{"formula": "ScNiRu2Ga4", "sg": "R-3m", "xc": "r2SCAN meta-GGA", "nearest-neighbour bond length d(Ni–Ga) [Å]": 2.48, "nearest-neighbour bond length d(Ru–Ga) [Å]": 2.53, "nearest-neighbour bond length d(Sc–Ga) [Å]": 2.77}